Calculated properties

crystal & symmetry & method & vibrational free energy at 50 K [meV/atom] & vibrational free energy at 100 K [meV/atom] & vibrational free energy at 200 K [meV/atom] & vibrational free energy at 298 K [meV/atom] & vibrational free energy at 600 K [meV/atom] & vibrational free energy at 1000 K [meV/atom] \\
\hline
orthorhombic BeHgSe$_{2}$ & Pna2$_{1}$, orthorhombic & r2SCAN & 36 & 31 & 9 & -23 & -162 & -405 \\